crystal, space group, theory, remark, result
BaMg3(P2O7)2, #14, r²SCAN, -, cell volume 524.9 Å³; number of atoms in the cell 44; volume per atom 11.93 Å³
SrSiH, Cmcm, r²SCAN, -, cell volume (12 atoms) 240.5 Å³; volume per atom 20.04 Å³
GaGe2P, #122, PBEsol, -, cell volume (Z = 4) 345.5 Å³
Al2B2SbP3, Fmm2, MACE-MPA-0 (machine-learned potential), -, cell volume (32 atoms) 560.1 Å³; volume per atom 17.50 Å³
Ca2Fe2As3P, #6, r²SCAN, -, cell volume (8 atoms) 156.3 Å³
Hf2AuNiCu2In2, #115, HSE12s+SOC, -, cell volume (8 atoms) 133.7 Å³
intermetallic MnFeCd, #62, HSE06, doubtful, cell volume 206.4 Å³; number of atoms in the cell 12
Hg2Zn2STe3, #6, LDA, -, cell volume 225.3 Å³; number of formula units Z 1
SrAu2SiS4, #23, PBEsol, -, cell volume 362.1 Å³; number of atoms in the cell 16
intermetallic Ti5Co6Ni, #71, r²SCAN, -, cell volume (24 atoms) 294.9 Å³
Cs2USCl5, I4mm, r2SCAN+U, -, cell volume (18 atoms) 608.6 Å³; volume per atom 33.81 Å³
Mg4SiTe6, #9, r2SCANh, -, cell volume (44 atoms) 1421 Å³; volume per atom 32.29 Å³
Nb3TeI7, P63mc, r2SCAN+rVV10, -, cell volume (Z = 2) 709.1 Å³
intermetallic SrPtAl2, #11, r²SCAN, -, cell volume 178.7 Å³; number of atoms in the cell 8
MoSCl, #216, r²SCAN, -, cell volume (Z = 16) 930.2 Å³
intermetallic BaSrCd10, #191, PET-OMAD-S (machine-learned potential), -, cell volume 296.6 Å³; number of formula units Z 1
CsMgIrCl6, P312, SCAN+rVV10, -, cell volume (9 atoms) 263.3 Å³
Zn2Cd2SSe2Te, #38, HSE06, -, cell volume 424.6 Å³; number of formula units Z 2
cesium rhodium iodide (Cs2RhI5), #123, r²SCAN, -, cell volume (Z = 1) 367.4 Å³; volume per atom 45.92 Å³
yttrium chromium iodide (YCrI), #164, r2SCAN+rVV10, -, cell volume 176.3 Å³; number of atoms in the cell 6
potassium mercury oxide (K6Hg2O), #225, r²SCAN, -, cell volume 1410 Å³; number of atoms in the cell 36
Ca2Rh6GaSnGe2, #187, HSE06, -, cell volume 213.3 Å³; number of formula units Z 1
chromium niobium nitride (CrNbN), #129, PBEsol, -, cell volume 65.40 Å³; number of atoms in the cell 6
bismuth(III) bromide, #12, r2SCAN+rVV10, -, cell volume (Z = 4) 564.2 Å³
intermetallic AgIn2, #225, r²SCAN, -, cell volume 289.7 Å³; number of formula units Z 4
lithium nickel oxide (LiNi2O4), #74, HSE06, -, cell volume (28 atoms) 255.4 Å³; volume per atom 9.120 Å³
La2O, P4/mmm, r²SCAN, -, cell volume 69.24 Å³; number of atoms in the cell 3; volume per atom 23.08 Å³
Hf3In2, R-3m, rSCAN, -, "cell volume (hexagonal axes, Z = 3) 323.4 Å³"
Ga2I3, P21/c, r2SCAN+rVV10, -, cell volume (Z = 4) 734.6 Å³
NiCu5Al6, P-3m1, r²SCAN, -, cell volume (12 atoms) 152.2 Å³; volume per atom 12.68 Å³
AuIn3Bi3, I4mm, r²SCAN, -, cell volume (14 atoms) 382.4 Å³
C8H12ClN3O3S, P21, r2SCAN+rVV10, -, cell volume (56 atoms) 525.3 Å³